HOF (#19), external pressure of 2 GPa by HSE06+D3 → first-shell O bond distance (max.) 0.993 Å, relative volume change -11.89 %